TiRe (B$_2$) for Re richness = 0.7 / VASP (PBEsol) / share of {100} facets 82.7 % / avg. workfunction 3.46 eV / average surface stress f 0.729 N/m
CuZn (B2) at Zn richness 0.49 / VASP (PBEsol) / share of {100} facets 19.9 % / area fraction of the dominant facets 77.2 % / work function spread 256 meV / average surface stress f 1.32 N/m
ZrN (B$_1$) for N richness = 0.32 / PBE surface energies in the Wulff construction / share of {100} facets 99.3 %